Simulation summary

Crystal, Symmetry, Method, Result
GdCrRuO6, Cc, r2SCAN+U, hole eff. mass (14° from c) 3.2 mₑ; mh* (14° from a*) 4.0 mₑ; hole eff. mass (b direction) 28 mₑ
Cs4PoSe, P4/mmm, r2SCAN+rVV10, basal-plane hole effective mass 3.8 mₑ; mh* along c 2.4 mₑ
Rb2BaIrO5, Immm, DFT (r2SCAN), hole eff. mass (b direction) 2.2 mₑ; hole effective mass along the a axis 5.3 mₑ
BaMoO3, C2221, r2SCAN+U, hole effective mass along the a axis 1.3 mₑ; mh* along c 8.5 mₑ; hole eff. mass (b direction) 12 mₑ
Pb5ZrTi4O15, Cmm2, DFT (r2SCAN), hole effective mass along the a axis 0.46 mₑ; hole eff. mass (b direction) 0.50 mₑ; mh* along c 1.1 mₑ
Ba2PtSe, P4/mmm, r2SCAN+rVV10, basal-plane hole effective mass 0.35 mₑ; mh* along c 0.62 mₑ
Pb2AuI7, P-1, r2SCAN+rVV10, hole eff. mass (12° from c) 0.68 mₑ; effective mass of holes at 5° to the ac-plane normal 1.7 mₑ; hole effective mass at 17° from the a axis 3.7 mₑ
LiAgPdCl6, P42nm, DFT (r2SCAN), basal-plane hole effective mass 2.4 mₑ; mh* along c 8.1 mₑ
Nd3TaO7, Cmcm, DFT (r2SCAN), hole eff. mass (b direction) 1.1 mₑ; hole effective mass along the a axis 2.4 mₑ; mh* along c 4.9 mₑ
K2Zn(SO4)2, P21/c, DFT (r2SCAN), hole effective mass at 5° from the a axis 13 mₑ
AgAlS2, Pna21, DFT (r2SCAN), hole effective mass along the a axis 1.6 mₑ; mh* along c 2.7 mₑ; hole eff. mass (b direction) 4.7 mₑ
monoclinic ScOF, P21/c, DFT (r2SCAN), mh* along c 0.78 mₑ; hole eff. mass (b direction) 2.7 mₑ
Tl3YU2Te6, C2/m, r2SCAN+rVV10, mh* (5° from a*) 12 mₑ; hole eff. mass (b direction) 16 mₑ; hole eff. mass (5° from c) 32 mₑ